DFT results

| Formula | Space group | Theory | Optical dielectric constant (real part, 633 nm) | Dielectric loss factor ε″ at 633 nm wavelength |
|---|---|---|---|---|
| monoclinic SbSc4Te4 | C2/m, no. 12 | r2SCAN+rVV10 | 10 | 9.9 |